## Hf3Ge2 (P4/mbm)
r2SCAN results
root-mean-square displacement of hafnium along the c axis at 298 K: 0.068 Å
rms displacement of Hf perpendicular to c at 298 K: 0.061 Å
root-mean-square displacement of germanium along the c axis at 298 K: 0.066 Å
rms displacement of Ge perpendicular to c at 298 K: 0.062 Å

## triclinic C6H5IN2 (#2), at 4 GPa
r²SCAN+D3(BJ) results
volume: 11 Å³/atom

## rhombohedral Ba3O9Y4 (#155), p-type carriers
HSE06 with spin–orbit coupling results
remark: The holes are so heavy that they may hop rather than move in bands, which the calculation assumes
maximum power factor per unit relaxation time (PF/τ) at room temperature: 8.3 ×10¹⁰ W/(m K² s)
maximum power factor per unit relaxation time (PF/τ) at 600 K: 11 ×10¹⁰ W/(m K² s)

## tetragonal Cu2FeS4Si (#121), at 600 K
r2SCAN results
a-axis lattice thermal conductivity: 3.4 W/mK
κ_ph ∥ b: 3.4 W/mK
κ_L along c: 3.2 W/mK

## crystalline VZrN2 gate on HfSiO4
r2SCAN results
remark: a learned potential made the glass
Φ_m of the separated electrode: 2.636 eV
work per unit area to separate the interface without relaxation: 1.414 J/m^2

## tetragonal CaY2 (#139)
r2SCAN results
absorption cross section per particle volume (C_abs/V) for a small sphere immersed in water, 400 to 700 nm: 30 μm²/μm³
absorption cross section per particle volume (C_abs/V) for a small sphere immersed in water, 700 to 1350 nm: 5.7 μm²/μm³

## orthorhombic ordered CsK0.5Rb0.5Se0.25S0.75 (#42)
PET-MAD-S 1.6+D3(BJ) (machine-learned potential) results
B_0: 17 GPa

## monoclinic AlCdF7Sr (#12)
r2SCAN results
total magnetic moment per atom: 0.0 μ_B/atom

## cubic Ag3Se4Ta (#215)
r²SCAN+rVV10 and r²SCAN results
position of the strongest Raman peak: 173 cm^-1
area % of the strongest Raman peak: 43
scattering efficiency of the strongest Raman line: 1200 ×10⁻⁹ per cm per sr
spectrally integrated Raman efficiency (all bands): 2700 ×10⁻⁹ per cm per sr
directionally averaged high-frequency permittivity: 5.17

## CaNbPd6 (P4/mmm)
r2SCAN results
second-order elastic constant C11: 224 GPa
second-order elastic constant C12: 116 GPa
second-order elastic constant C13: 108 GPa
second-order elastic constant C33: 211 GPa
second-order elastic constant C44: 77.4 GPa
second-order elastic constant C66: 92.7 GPa

## CaMnFeSi2 (I-4m2)
r2SCAN results
minimum Fe–Si interatomic distance: 2.41 Å
minimum Mn–Si interatomic distance: 2.41 Å
minimum Ca–Si interatomic distance: 3.06 Å

## monoclinic Ge2N6Sr5 (#15), lithium at the strontium position (Li_Sr), site 8f at 0.16 0.41 0.72, in equilibrium with the phases into which the crystal would decompose
r²SCAN with HSE06 band edges results
remark: further charges may be stable
defect formation energy of the +1 charge state for E_F at the valence band edge: 2.48 eV
defect formation energy of the 0 charge state for E_F at the valence band edge: 2.30 eV
defect formation energy of the -1 charge state for E_F at the valence band edge: 2.80 eV